Mn₂CoSn (Imm2) / r2SCAN / vibrational contribution to the entropy at 50 K 11.6 J/(mol K) / vibrational contribution to the entropy at 100 K 43.6 J/(mol K) / vibrational contribution to the entropy at 200 K 98.0 J/(mol K) / vibrational contribution to the entropy at 298 K 134.8 J/(mol K) / vibrational contribution to the entropy at 600 K 202.4 J/(mol K) / vibrational contribution to the entropy at 1000 K 253.2 J/(mol K)
a-Ge₀.₁₉Te₀.₄₇S₀.₃₄ / r2SCAN+rVV10 (remark: a learned potential made the glass) / phonon contribution to the entropy at room temperature 4.90 k_B per atom / zero-point vibrational energy (ZPVE) 29.8 meV atom⁻¹
Sc₃Ti₅P₈ (R-3m) / PBEsol+DMFT / Sommerfeld coefficient γ 19.49 mJ/(mol K²)
CaIr₄In₂Sn₄ (I-42m) / r2SCAN / hull distance 0.0 meV atom⁻¹ / crystal binding energy relative to isolated atoms 4.87 eV atom⁻¹ / DOS at E_F 0.06 per eV per atom / bare electronic specific heat coefficient γ 1.5 mJ/(mol K²) / calculated density 10.63 g/cm³ / ΔH_f (incl. SOC) -0.455 eV atom⁻¹
La₁₂ThAl₃N₆ (P4/mmm) / r2SCAN, harmonic, at constant volume / harmonic heat capacity at 298 K by r2SCAN 515 J/(mol K)
KPu₂Cl₆ (P-31m) / r2SCAN+rVV10 / hull distance 60 meV atom⁻¹ / crystal binding energy relative to isolated atoms 4.20 eV atom⁻¹ / DOS at E_F 0.61 per eV per atom / bare electronic specific heat coefficient γ 12.87 mJ/(mol K²) / calculated density 4.23 g/cm³ / ΔH_f (incl. SOC) -2.348 eV atom⁻¹
D022 NbPd₃ / r2SCAN / hull distance 0.0 meV atom⁻¹ / crystal binding energy relative to isolated atoms 5.12 eV atom⁻¹ / DOS at E_F 0.46 per eV per atom / bare electronic specific heat coefficient γ 4.32 mJ/(mol K²) / calculated density 11.21 g/cm³
CePtGe₂ (Immm) / r2SCAN / hull distance 0.0 meV atom⁻¹ / crystal binding energy relative to isolated atoms 5.31 eV atom⁻¹ / DOS at E_F 0.54 per eV per atom / bare electronic specific heat coefficient γ 5.12 mJ/(mol K²) / calculated density 9.82 g/cm³ / ΔH_f (incl. SOC) -0.950 eV atom⁻¹
corundum V₂O₃, biaxially strained by +2% in the (11-20) plane, cell otherwise fixed / PBEsol+DMFT / Sommerfeld coefficient γ 56.05 mJ/(mol K²)
Zr3Pt (Pm-3n) / r2SCAN, harmonic, at constant volume / harmonic heat capacity at 298 K by r2SCAN 96.4 J/(mol K)
TaMn2Cr3 (Amm2) / PBEsol+DMFT / Sommerfeld coefficient γ 17.472 mJ/(mol K²)
WVSSe₂Te (P3m1) / PBEsol+DMFT / Sommerfeld coefficient γ 17.472 mJ/(mol K²)
Au8Al3 with Zn on 3 of 32 Au sites and Bi on 5 of 12 Al sites / r2SCAN (remark: it fails the test of stability) / volume change relative to the constituent elements 0.247 % / Δ_fH -0.138 eV/atom / ΔE vs. competing phases 0.063 eV/atom
TiCo₂Al₅ (I4/mmm) / r2SCAN / hull distance 19 meV atom⁻¹ / crystal binding energy relative to isolated atoms 4.48 eV atom⁻¹ / DOS at E_F 0.47 per eV per atom / bare electronic specific heat coefficient γ 8.88 mJ/(mol K²) / calculated density 4.62 g/cm³
Y₂Ni₂GeSi (P-6m2) / r2SCAN / hull distance 33 meV atom⁻¹ / crystal binding energy relative to isolated atoms 5.15 eV atom⁻¹ / DOS at E_F 0.79 per eV per atom / bare electronic specific heat coefficient γ 11.22 mJ/(mol K²) / calculated density 5.95 g/cm³
LaGaTe₂ (P2₁/m), element: Ga / r2SCAN+rVV10, harmonic, at constant volume / harmonic heat capacity at 298 K by r2SCAN 97.6 J/(mol K)
ordered SrIn₃.₅Ga₀.₅ (P-4m2) / r2SCAN / hull distance 21 meV atom⁻¹ / crystal binding energy relative to isolated atoms 2.72 eV atom⁻¹ / DOS at E_F 0.22 per eV per atom / bare electronic specific heat coefficient γ 2.60 mJ/(mol K²) / calculated density 6.14 g/cm³
Hf₁₄ZrMoO₃₂ (P1), element: Mo / a learned potential, harmonic, at constant volume, without any electrons' part, on a structure that the potential relaxed and DFT didn't / lattice specific heat C_v at 298 K (harmonic phonons, ML potential) 893 J/(mol K)
Mg₂NiAl (P6₃/mmc) / PBEsol+DMFT / Sommerfeld coefficient γ 3.548 mJ/(mol K²)
Zr₃NiO (Cmcm), (001) in-plane biaxial strain of +2% / PBEsol+DMFT / Sommerfeld coefficient γ 9.185 mJ/(mol K²)
Ca₃Ag₅Al₆ (Pmmn) / r2SCAN / hull distance 23 meV atom⁻¹ / crystal binding energy relative to isolated atoms 3.30 eV atom⁻¹ / DOS at E_F 0.38 per eV per atom / bare electronic specific heat coefficient γ 12.5 mJ/(mol K²) / calculated density 4.86 g/cm³
IrNi₂MgB (P4/mmm) / PBEsol+DMFT / Sommerfeld coefficient γ 1.580 mJ/(mol K²)
BaRh₂Zn (R3m) / r2SCAN / hull distance 33 meV atom⁻¹ / crystal binding energy relative to isolated atoms 3.92 eV atom⁻¹ / DOS at E_F 0.85 per eV per atom / bare electronic specific heat coefficient γ 8.00 mJ/(mol K²) / calculated density 7.29 g/cm³
SrAlI (R3m) / r2SCAN+rVV10 / hull distance 73 meV atom⁻¹ / crystal binding energy relative to isolated atoms 3.44 eV atom⁻¹ / DOS at E_F 0.15 per eV per atom / bare electronic specific heat coefficient γ 1.08 mJ/(mol K²) / calculated density 3.72 g/cm³ / ΔH_f (incl. SOC) -1.052 eV atom⁻¹